Q: What does r2SCAN with HSE06 band edges give for a missing oxygen atom (v_O) in ilmenite-type LiNbO₃ [No. 148] (remark: further charges may be stable)?
A: The charge-state transition level (2+/+) referenced to the VBM is 3.81 eV and the charge-state transition level (+/0) referenced to the VBM is 3.94 eV.

Q: What does r²SCAN give for Ba₈Ga₂Sn [No. 12]?
A: The magnetization is 0.047 T and the electron spin polarisation at ε_F is 80 %.

Q: What does r2SCAN + spin-orbit coupling give for holes in BaCaGeO4 [P21/m]?
A: The maximum power factor per unit relaxation time (PF/τ) at 300 K is 14 ×10¹⁰ W/(m K² s), the maximum power factor per unit relaxation time (PF/τ) at 600 K is 17 ×10¹⁰ W/(m K² s) and the maximum power factor per unit relaxation time (PF/τ) at 900 K is 18 ×10¹⁰ W/(m K² s).

Q: What does r2SCAN+rVV10 with HSE06 band edges give for an iron (110) (Im3̄m) contact on gallium phosphide (110) (F4̄3m) (remark: this method failed a lab check: a barrier's change between two metals on one substrate)?
A: The Φ_Bn is 1.01 eV and the Φ_Bp is 1.20 eV.

Task: estimate the r²SCAN result for BaRhIn [No. 12].
Answer: C11 48.9 GPa, C12 31.2 GPa, C13 20.3 GPa, C22 67.3 GPa, C23 27.7 GPa and C33 58.5 GPa

Task: estimate the r2SCAN+rVV10 result for the (001) surface of C2H3ClCuN [Pnma] (ending in 2 H over C).
Answer: directionally averaged tensile surface stress 0.0 N/m

Task: estimate the r²SCAN result for Na₂TeO₄ [No. 60].
Answer: C44 46.1 GPa, C55 18.6 GPa and C66 32.3 GPa

Task: estimate the r²SCAN result for Ti10C9 [C2/c].
Answer: partial DOS of Ti 3d states at E_F per eV and Ti atom 0.38 and partial DOS of C 2p states at E_F per eV and C atom 0.083

Task: estimate the HSE06 result for Te on As's site next to Zn on Ga's site in CuAu-I ordered InGaAs2 [P-4m2] (an ordered alloy) (remark: shallow levels aren't counted).
Answer: lowest-energy charge state throughout the bandgap 0 e

Q: What does HSE06 give for a substitutional aluminum impurity at the zinc site (Al_Zn) in ZnGaAsS [No. 160]?
A: The charge-state transition level (+/0) referenced to the VBM is 1.90 eV and the charge-state transition level (+/0) under the CBM is 0.02 eV.

Task: estimate the revPBE+D3 result for MgCr₂O₄ [No. 227] (remark: in its own antiferromagnetic order).
Answer: total magnetic moment per atom 0.00 Bohr magnetons per atom

Q: What does r²SCAN give for face-centered cubic Co (temp. 600 K)?
A: The wavenumber below which vibrational modes carry 50% of the heat current is 176 cm-1 and the wavenumber below which vibrational modes carry 90% of the heat current is 231 cm-1.